Task: estimate the HSE result for MgMn5Te8 (P-3m1).
Answer: total spin moment 5.00 μB/formula unit

Q: What does TPSS give for LuVF6 (Fm-3m, No. 225) (remark: another spin order may be lower)?
A: The M_tot per f.u. is 2.0 Bohr magnetons.

Q: What does r²SCAN give for UCrC2 (Pnma, No. 62)?
A: The magnetic moment is 0.00 μB/formula unit.

Q: What does optB88-vdW+SOC give for UPd2Si2 (I4/mmm, No. 139)?
A: The total spin moment is 0.00 μB/formula unit.

Q: What does r2SCAN+rVV10 give for Ta2NiO4Se2 (P-1, No. 2)?
A: The net magnetic moment is 0.00 μB per formula unit.

Q: What does r²SCAN give for Na2TaNbS4 (P-6m2)?
A: The total spin moment is 0.00 μB per formula unit.

Task: estimate the r²SCAN result for Pd6SnSb (P4/mmm, No. 123).
Answer: total magnetic moment 0.00 μB per formula unit

Task: estimate the HSE06+D3 result for magnesium indium selenide (MgIn2Se4) (R-3m, No. 166).
Answer: total magnetic moment 0.00 μB per formula unit

Q: What does r²SCAN give for ScCrO2(OH)2 (Fdd2, No. 43)?
A: The net moment per formula unit is 0.00 μB.

Q: What does r2SCAN+rVV10 give for HoCu4Al8 (I4/mmm, No. 139) (remark: 4f moments left out)?
A: The magnetic moment is 0.00 μB/formula unit.

Q: What does r2SCAN+rVV10 give for SrSi2-type barium disilicide?
A: The magnetic moment is 0.00 μB per formula unit.

Q: What does r²SCAN give for Sr3Lu2Si3O12 (Ia-3d)?
A: The magnetic moment per formula unit is 0.00 μB.

Q: What does r²SCAN give for Sc3Si (P4_2/n, No. 86) (remark: the magnetic order is undecided)?
A: The M_tot per f.u. is 1.25 Bohr magnetons.

Task: estimate the r2SCAN+rVV10 result for Li2Al2SeSCl4 (P-1).
Answer: net magnetic moment 0.00 μB per formula unit

Q: What does r²SCAN give for KBi3O4F2 (Cm, No. 8)?
A: The total magnetic moment per formula unit is 0.00 μB.

Task: estimate the r²SCAN result for NaLaAl4Si4 (P2/m, No. 10).
Answer: total magnetic moment 0.00 μB per formula unit

Task: estimate the GGA-PBEsol result for Fe4Pt2Ni (I4mm, No. 107) (remark: another spin order may be lower).
Answer: total magnetic moment 11.18 μB/formula unit

Q: What does LDA (VWN) give for CoPd7 (Fm-3m, No. 225) (remark: doubtful)?
A: The total magnetic moment is 4.17 μB/formula unit.

Task: estimate the WC result for SrLaVO4 (Cmcm, No. 63) (remark: another spin order may be lower).
Answer: magnetic moment 1.95 μB per formula unit

Q: What does r²SCAN give for LiZr2Pb (F-43m)?
A: The net magnetic moment is 3.58 μB/formula unit.

Q: What does r²SCAN give for Pt6Al3Ge2Si (P21)?
A: The total spin moment is 0.00 μB per formula unit.

Q: What does r²SCAN give for AcRuGe (P4/nmm)?
A: The net magnetic moment is 0.00 μB per formula unit.

Task: estimate the r²SCAN result for Th2Pd2In (P4/mbm, No. 127).
Answer: total spin moment 0.00 μB per formula unit

Task: estimate the HSE06+D3 result for TlAsO2 (Cc, No. 9).
Answer: total magnetic moment 0.00 μB/formula unit

Task: estimate the r²SCAN result for Y2Mg3Fe2 (Cmmm, No. 65).
Answer: total spin moment 0.00 μB per formula unit

Q: What does GGA-PBE give for NaAu3Si2 (P6/mmm, No. 191)?
A: The magnetic moment is 0.00 μB/formula unit.

Task: estimate the r²SCAN result for Ta4BeSi3As4 (P-42m).
Answer: magnetic moment 0.00 μB per formula unit

Q: What does r2SCAN+rVV10 give for USnBr6 (P-1, No. 2)?
A: The magnetic moment is 0.00 μB per formula unit.

Q: What does r²SCAN give for ScRh6P4 (P-6, No. 174)?
A: The magnetic moment is 0.00 μB per formula unit.

Task: estimate the r2SCAN+rVV10 result for lead(II) iodide (PbI2) (Fd-3m, No. 227).
Answer: total magnetic moment 0.00 μB/formula unit

Q: What does r²SCAN give for SrIr2O5 (Pmma, No. 51) (remark: the magnetic order is undecided)?
A: The magnetic moment is 0.00 μB/formula unit.

Task: estimate the r2SCAN+U+rVV10 result for NiC4O4·6H2O (P2_1/c, No. 14).
Answer: total magnetic moment 2.00 μB/formula unit